We ran r2SCAN+rVV10 on amorphous Sb59Se41 (remark: a learned potential made the glass) and found that its harmonic heat capacity (500 K) is 0.237 J/(g K) and its harmonic heat capacity (600 K) is 0.238 J/(g K).
When melt-quenched amorphous hafnium zirconium oxide (Zr/(Hf+Zr) = 0.22) is calculated with r2SCAN+rVV10 (remark: a learned potential made the glass), the harmonic heat capacity (100 K) is 0.122 J/(g K), the harmonic heat capacity (150 K) is 0.184 J/(g K), the harmonic heat capacity (200 K) is 0.233 J/(g K), the harmonic heat capacity (250 K) is 0.270 J/(g K), the harmonic heat capacity (300 K) is 0.296 J/(g K) and the harmonic heat capacity (400 K) is 0.330 J/(g K).
When amorphous Ge26As19Sn5Te50 is calculated with r2SCAN+rVV10 (remark: a learned potential made the glass), the harmonic heat capacity (500 K) is 0.239 J/(g K) and the harmonic heat capacity (600 K) is 0.240 J/(g K).
When amorphous Si45As25Se30 is calculated with r2SCAN+rVV10 (remark: a learned potential made the glass), the harmonic heat capacity (500 K) is 0.431 J/(g K) and the harmonic heat capacity (600 K) is 0.438 J/(g K).